{"formula": "Sr6GaN5", "sg": "#193", "xc": "DFT-r2SCAN", "percent change of axes for 1 percent of volume (a)": 0.32, "percent change of axes for 1 percent of volume (c)": 0.35}
{"formula": "Hf2Pt3", "sg": "#139", "xc": "DFT-r2SCAN", "percent change of axes for 1 percent of volume (a)": 0.33, "percent change of axes for 1 percent of volume (c)": 0.33}
{"formula": "ordered Mg0.5Cd0.5O", "sg": "#166", "xc": "DFT-r2SCAN", "percent change of axes for 1 percent of volume (a)": 0.36, "percent change of axes for 1 percent of volume (c)": 0.29}
{"formula": "GdTiO3", "sg": "#62", "xc": "r²SCAN+U", "percent change of axes for 1 percent of volume (a)": 0.26, "percent change of axes for 1 percent of volume (b)": 0.38, "percent change of axes for 1 percent of volume (c)": 0.36}